DFT results

PBEsol predicts that CoNiSi2 (Pmm2) has a cell volume (4 atoms) of 44.37 Å³.
SCAN+rVV10 predicts that EuAgGa3 (I4mm, #107) (remark: not the ground state) has a unit cell volume of 198.5 Å³ and a number of atoms in the cell of 10.
PBE+D3 gives CaMg2Sb2 (P-3m1, #164) a unit-cell volume of 142.5 Å³ and a number of formula units Z of 1.
r2SCAN gives Zr3Ni (Cmcm, #63) a unit-cell volume of 318.6 Å³ and a number of formula units Z of 4.
PBEsol predicts that Lu2VAsO8 (I-4m2, #119) has a volume of the unit cell of 304.4 Å³ and a number of formula units Z of 2.
PET-MAD-S 1.6 (machine-learned potential) predicts that platinum has a unit-cell volume of 61.65 Å³ and a number of atoms in the cell of 4.
PBEsol gives Sr3NAs (Pm-3m) a volume of the conventional unit cell (5 atoms) of 129.0 Å³.
r2SCAN+rVV10 predicts that MgMo2Se7 (P2_1/c, #14) has a unit cell volume of 1823 Å³ and a number of atoms in the cell of 80.
rev-vdW-DF2 gives CaSnO3 (Pnma) a unit cell volume of 250.8 Å³ and a number of atoms in the cell of 20.
PBEsol predicts that FeCo5 (P-6m2, #187) has a unit cell volume (6 atoms) of 62.86 Å³.
PBE gives MoCo3 (Pm-3m, #221) a unit cell volume of 46.08 Å³, a number of formula units Z of 1 and a volume per atom of 11.52 Å³.
PBEsol gives Ca3ZnAl3Sn2 (P-62m, #189) a volume of the conventional unit cell of 203.8 Å³ and a number of formula units Z of 1.